{"compound": "orthorhombic ordered Zr0.5Ti2.5GaO", "space_group": "Amm2", "method": "DFT (PBEsol)", "unit cell volume [Å³]": 274.5, "number of atoms in the cell": 20}
{"compound": "rock salt zinc telluride", "method": "DFT (PBEsol)", "remark": "doubtful", "unit cell volume (8 atoms) [Å³]": 181.5}